{"formula": "SrNi2Ir", "sg": "R3m", "xc": "r²SCAN", "unit-cell volume (hexagonal axes, Z = 3) [Å³]": 237.4}
{"formula": "ZrGe3O8", "sg": "P2/m", "xc": "SevenNet-0 (machine-learned potential)", "unit cell volume [Å³]": 127.2, "number of formula units Z": 1}
{"formula": "Ti₃ZnIn₂", "sg": "P4/mmm, #123", "xc": "GGA-PBEsol", "volume of the conventional unit cell [Å³]": 103.4, "number of formula units Z": 1, "volume per atom [Å³]": 17.23}
{"formula": "Tl3TaSe4", "sg": "I-43m", "xc": "r²SCAN", "conventional cell volume (Z = 2) [Å³]": 506.6}
{"formula": "Sr₂RuNbO₆", "sg": "P4/mmm, #123", "xc": "GGA-PBE", "unit cell volume (Z = 1) [Å³]": 130.1}
{"formula": "Y₂OTe₂", "sg": "P6̄m2, #187", "xc": "SevenNet-0+D3(BJ) (machine-learned potential)", "volume of the unit cell [Å³]": 135.1, "number of atoms in the cell": 5}
{"formula": "In2Al2PAs3", "sg": "Pmm2", "xc": "MS1", "unit-cell volume [Å³]": 200.8, "number of formula units Z": 1}
{"formula": "Hf4Zr2TiIrSi8", "sg": "Pm", "xc": "r²SCAN", "unit cell volume [Å³]": 262.7, "number of formula units Z": 1, "volume per atom [Å³]": 16.42}
{"formula": "CaZnOS (calcium zinc oxysulfide)", "sg": "Cmc2₁, #36", "xc": "r²SCAN", "unit cell volume (Z = 4) [Å³]": 277.5}
{"formula": "BaCaHf2O6", "sg": "Pmm2", "xc": "MACE-MPA-0 (machine-learned potential)", "unit cell volume (10 atoms) [Å³]": 144.8}
{"formula": "ordered Mg₀.₅Hg₀.₅Te", "sg": "P4̄m2, #115", "xc": "PET-OMat-S (machine-learned potential)", "unit cell volume [Å³]": 142.5, "number of atoms in the cell": 4, "volume per atom [Å³]": 35.63}
{"formula": "Sc₂GeSe", "sg": "C2/c, #15", "xc": "SevenNet-l3i5 (machine-learned potential)", "volume of the conventional unit cell (Z = 8) [Å³]": 673.4}
{"formula": "WO₂ (tungsten dioxide)", "sg": "P2₁/c, #14", "xc": "GGA-PBEsol", "volume of the unit cell [Å³]": 119.1, "number of atoms in the cell": 12}
{"formula": "Sr₃Y₂Sb₄", "sg": "Pmc2₁, #26", "xc": "r²SCAN", "unit cell volume [Å³]": 2488, "number of formula units Z": 8}
{"formula": "Ag7Ga2", "sg": "P-3m1", "xc": "PET-OMat-S (machine-learned potential)", "unit cell volume [Å³]": 158.7, "number of formula units Z": 1, "volume per atom [Å³]": 17.63}
{"formula": "AlN (aluminum nitride)", "xc": "PBE+D3(BJ)-ATM", "cell volume (Z = 2) [Å³]": 41.80}
{"formula": "Cu₃SnSe₂S₂", "sg": "Pmn2₁, #31", "xc": "GGA-PBE", "volume of the conventional unit cell (16 atoms) [Å³]": 341.6, "volume per atom [Å³]": 21.35}
{"formula": "WZrTi₂N₂", "sg": "Amm2, #38", "xc": "r²SCAN", "unit cell volume [Å³]": 156.7, "number of formula units Z": 2}
{"formula": "Ce7Ni3", "sg": "P63mc", "xc": "HSE", "unit cell volume [Å³]": 554.6, "number of atoms in the cell": 20}
{"formula": "TaMnRhGa", "sg": "F4̄3m, #216", "xc": "r²SCAN", "volume of the unit cell [Å³]": 222.1, "number of formula units Z": 4, "volume per atom [Å³]": 13.88}
{"formula": "Sc₂NH₂", "sg": "P3̄m1, #164", "xc": "r²SCAN", "unit cell volume [Å³]": 49.10, "number of formula units Z": 1, "volume per atom [Å³]": 9.820}
{"formula": "Cd₂SSe", "sg": "P4/nmm, #129", "xc": "rVV10", "unit cell volume [Å³]": 180.7, "number of formula units Z": 2}
{"formula": "LiF (lithium fluoride)", "sg": "Amm2, #38", "xc": "r²SCAN", "unit cell volume (Z = 80) [Å³]": 1533, "volume per atom [Å³]": 9.580}
{"formula": "ordered W₂Si₀.₂₅Ge₀.₇₅", "sg": "P422, #89", "xc": "AM05", "cell volume (12 atoms) [Å³]": 178.1}
{"formula": "Sn8Ge3Si5", "sg": "Pm", "xc": "r²SCAN", "unit cell volume (16 atoms) [Å³]": 440.1}
{"formula": "TiIrZn2", "sg": "F-43m", "xc": "PET-MAD-S 1.6 (machine-learned potential)", "cell volume (16 atoms) [Å³]": 230.2}
{"formula": "Mg6ZnSe7", "sg": "R-3m", "xc": "GGA-PBEsol", "unit cell volume (hexagonal axes, Z = 3) [Å³]": 838.3, "volume per atom [Å³]": 19.96}
{"formula": "SnGeSeTe", "sg": "Pm, #6", "xc": "rev-vdW-DF2", "volume of the unit cell (8 atoms) [Å³]": 222.0}
{"formula": "Sc3InSe4", "sg": "C2/m", "xc": "r²SCAN+rVV10", "conventional cell volume (Z = 4) [Å³]": 782.7, "volume per atom [Å³]": 24.46}
{"formula": "Ba₂PdAuP₂", "sg": "P6̄m2, #187", "xc": "HSE", "volume of the conventional unit cell (6 atoms) [Å³]": 150.0}
{"formula": "Cs₆Fe₉O₁₆", "sg": "R32, #155", "xc": "r²SCAN+U", "unit-cell volume (hexagonal axes, Z = 3) [Å³]": 1674}
{"formula": "TiTa₂W₅", "sg": "I4/mmm, #139", "xc": "GGA-PBEsol", "unit cell volume (Z = 2) [Å³]": 256.2}